First-principles data

crystal	symmetry	functional	result
SrSnS2	Fd-3m	r²SCAN	volume of the conventional unit cell (Z = 16) 1695 Å³
Ti₃AlO₈	Pmmn, no. 59	r²SCAN+U	volume of the conventional unit cell (Z = 2) 267.1 Å³
ordered Hf₀.₅Zr₀.₅S₁.₅Se₀.₅	Pm, no. 6	r²SCAN+D3(BJ)	volume of the conventional unit cell 139.4 Å³; number of atoms in the cell 6; volume per atom 23.24 Å³
SnCoCsO₄	Pmmn, no. 59	r²SCAN+rVV10	volume of the conventional unit cell (28 atoms) 435.7 Å³
Al₅Ag₁₂Sr₂	R3̄m, no. 166	r²SCAN	volume of the conventional unit cell (hexagonal axes, Z = 3) 1096 Å³
AlGa2BSb3As	Pm	HSE06	volume of the conventional unit cell (8 atoms) 195.5 Å³; volume per atom 24.43 Å³
LuKO₂	P6₃/mmc, no. 194	HSE06	volume of the conventional unit cell (8 atoms) 123.0 Å³
CrF2	P21/c	CHGNet 0.3.0 (machine-learned potential)	volume of the conventional unit cell 81.95 Å³; number of formula units Z 2
TaTiC	P3m1, no. 156	PBE	volume of the conventional unit cell (Z = 1) 40.46 Å³
Sn₄S₂TeSe	Pm, no. 6	LDA	volume of the conventional unit cell 205.8 Å³; number of formula units Z 1
Ag2MgSnS3Se	Cm	HSE06	volume of the conventional unit cell (16 atoms) 398.5 Å³
V3GaC2	P63/mmc	PBEsol	volume of the conventional unit cell 127.5 Å³; number of formula units Z 2